First-principles data

| formula | symmetry | functional | result |
|---|---|---|---|
| orthorhombic Nb2PdSn2 | Pbcm, #57 | DFT (PBEsol) | unit cell volume (Z = 16) 1530 Å³ |
| monoclinic Li2GeS3 | Cc, #9 | DFT (PBE) | volume of the conventional unit cell (24 atoms) 499.0 Å³ |
| monoclinic Ag2SiTe3 | Cm, #8 | DFT (r2SCAN) | unit-cell volume 365.5 Å³; number of atoms in the cell 12; volume per atom 30.46 Å³ |
| ZrTiO4 | P2/c | PET-OMat-S (machine-learned potential) | cell volume V 157.9 Å³; number of atoms in the cell 12 |
| alpha-cristobalite SiO2 | P41212 | PBEsol+D3(BJ) | volume of the unit cell 162.1 Å³; number of atoms in the cell 12 |
| In3Al5N8 | P3m1 | DFT (PBEsol) | unit cell volume 196.3 Å³; number of atoms in the cell 16; volume per atom 12.27 Å³ |
| cubic La20Co8C12Te7 | Fm-3m, #225 | DFT (r2SCAN) | volume of the conventional unit cell (188 atoms) 4360 Å³ |
| Ba2NbTiO6 | P4/mmm | MACE-MPA-0 (machine-learned potential) | unit-cell volume 137.9 Å³; number of atoms in the cell 10; volume per atom 13.79 Å³ |
| tetragonal Al2GeS | I-42d, #122 | hybrid DFT (HSE06) | unit cell volume 350.3 Å³; number of atoms in the cell 16; volume per atom 21.89 Å³ |
| orthorhombic SbAs | Imm2, #44 | r2SCAN+D3(BJ) | unit-cell volume 101.6 Å³; number of atoms in the cell 4 |
| tetragonal NaLi2SF | I4/mcm, #140 | r2SCAN+rVV10 | unit cell volume 268.0 Å³; number of formula units Z 4 |
| NiSi2 | Fm-3m | DFT (PBEsol) | cell volume V (12 atoms) 156.5 Å³; volume per atom 13.05 Å³ |
| Sc2Ga2Al3N7 | Cm | PET-OMAD-S (machine-learned potential) | volume of the conventional unit cell 266.7 Å³; number of formula units Z 2 |
| D0c Pt3Al | - | DFT (PBEsol) | cell volume 232.7 Å³; number of atoms in the cell 16; volume per atom 14.55 Å³ |
| monoclinic Mg3Al2N4 | C2/c, #15 | PET-OMAD-S (machine-learned potential) | unit cell volume (Z = 4) 389.3 Å³ |
| hexagonal InScO3 | P63/mmc, #194 | DFT (PBEsol) | unit cell volume 127.8 Å³; number of formula units Z 2 |
| Cd2Hg3SSeTe3 | Cm | Stillinger-Weber (force field) | volume of the unit cell 612.5 Å³; number of atoms in the cell 20 |
| cubic ZrTiCo2 | Fm-3m, #225 | DFT (r2SCAN) | volume of the unit cell 239.8 Å³; number of formula units Z 4 |
| tetragonal CuHg2AlS4 | I-42m, #121 | SOGGA11-X | volume of the unit cell (16 atoms) 363.1 Å³; volume per atom 22.69 Å³ |
| Cd2SeTe | P3m1 | DFT (r2SCAN) | cell volume 128.1 Å³; number of atoms in the cell 4; volume per atom 32.03 Å³ |
| rhombohedral TiTaMo2O6 | R3, #146 | DFT (PBEsol) | cell volume V (hexagonal axes) 319.7 Å³; number of formula units Z 3 |
| triclinic Ba2ScCrN4 | P-1, #2 | DFT (r2SCAN) | unit cell volume 1350 Å³; number of atoms in the cell 80; volume per atom 16.88 Å³ |
| AlB2-type TaB2 | P6/mmm, #191 | MS2 | unit cell volume (3 atoms) 27.15 Å³; volume per atom 9.049 Å³ |
| GaGeIO6 | P312 | r2SCAN+rVV10 | cell volume 109.8 Å³; number of atoms in the cell 9; volume per atom 12.20 Å³ |